Simulation summary

At the r2SCAN level, Cr47C48P (P-62m) (no spin) shows a density ρ of 6.45 g/cc, a cohesion energy of 5.42 eV/atom and a total DOS at the Fermi energy of 0.321 per eV per atom. According to r2SCAN, Ag2IrF6 (P4_2/mnm) has a density ρ of 6.15 g/cc. According to r²SCAN+rVV10, a-As–Sb–Se (11 at.% As, 50 at.% Sb and 39 at.% Se) (remark: a learned potential made the glass) has a density ρ of 5.52 g/cc. According to r2SCAN, CuAlSi2N4 (I-4) has a density ρ of 4.29 g/cc, an energy relative to competing phases of 86 meV per atom and a cohesion energy of 5.57 eV/atom. According to r²SCAN+rVV10, Li2SrSiTe4 (I-42m) has a density ρ of 4.48 g/cc, an energy relative to competing phases of -3 meV per atom and a cohesion energy of 3.50 eV/atom. At the r²SCAN+U level, CsFe2F6 (C2/m) shows a density ρ of 4.12 g/cc. According to r2SCAN, K2SrF4 (I-42d) has a density ρ of 3.57 g/cc, an energy relative to competing phases of 35 meV per atom and a cohesion energy of 4.46 eV/atom. According to PBEsol, LaNiCu2 (R3m) has a density ρ of 7.735 g/cc, a ⟨d_NN⟩ of 2.519 Å, an a-axis length of 4.125 Å, a c of 14.19 Å and a mean bond length between the La site and its 2 nearest neighbours of 2.816 Å. At the r²SCAN+U level, ScRhV2O8 (Pnnm) shows a density ρ of 4.21 g/cc and an energy relative to competing phases of 13 meV per atom. According to r²SCAN+rVV10, Ti4Te5 (P-1) has a density ρ of 6.22 g/cc, an energy relative to competing phases of 13 meV per atom, a cohesion energy of 4.43 eV/atom and a total DOS at the Fermi energy of 0.47 per eV per atom. In the lab, InBr (orthorhombic, Cmcm) shows a density of 4.96 g/cm³. At the HSE06 level, InBr (Pm-3m) shows a density ρ of 5.082 g/cc, a ⟨d_NN⟩ of 3.457 Å, an a-axis length of 3.992 Å and a mean bond length between the In site and its 8 nearest neighbours of 3.457 Å. At the r2SCAN level, CoIrSb6 (C2/m) shows a density ρ of 8.37 g/cc, an energy relative to competing phases of 7 meV per atom and a cohesion energy of 3.66 eV/atom.